DFT results

- Sr₂PtHfO₆ (P2₁/c, monoclinic), (101̄) face, terminated by 2 O over O: r²SCAN filled surface states above valence top 0.21 eV, empty surface states below conduction bottom 1.24 eV, tensile surface stress averaged over directions 0.6 N/m
- Sn₃As₄ (P4̄3m, cubic): r2SCAN+rVV10 and r2SCAN strongest Raman line 168 cm-1, strongest Raman line percent of area 44, strongest Raman line efficiency 76000 ×10⁻⁹ per cm per sr, total Raman efficiency 170000 ×10⁻⁹ per cm per sr, mean electronic permittivity 15.15
- D03 Mn₃Ga, ε_biax = +3% in the (111) plane: r²SCAN (remark: doubtful) energy relative to the unstrained cell 16.72 meV/atom, mean in-plane stress, positive in tension 6.343 GPa
- Ti₆SiC₂ (P6̄, hexagonal): PET-MAD-S 1.6 (machine-learned potential) volume 12.9 Å³ per atom
- B1 InN: HSE06 + spin-orbit coupling undoped Seebeck coefficient with scattering by density of states (600 K) -672 μV/K, undoped Seebeck coefficient with scattering by density of states (900 K) -413 μV/K
- fluorite-type SrCl₂, vacancy-mediated Sr self-diffusion, q=-2: HSE06 (remark: not checked against measurements) migration barrier (one hop, over the shortest distance, 4.95 Å) 1.56 eV
- Ba₂ZrTe₄ (P2₁/m, monoclinic): r2SCAN+rVV10 electrons per atom (filled shells, Ba 5p) 6.0, band centre from the valence band top (filled shells, Ba 5p) -13.12 eV, electrons per atom (filled shells, Zr 4d) 2.9, electrons per atom (filled shells, Te 5s) 1.8, band centre from the valence band top (filled shells, Te 5s) -9.99 eV, electrons per atom (filled shells, Te 5p) 4.9
- Y3BiSb2 (P-3m1), 121Sb Mössbauer spectrum: r2SCAN+rVV10 isomer shift against InSb (Sb) 1.49 mm/s, quadrupole coupling (Sb) 0.12 mm/s, field gradient Vzz (Sb) -0.27 ×10²¹ V/m², field gradient's asymmetry (Sb) 0.00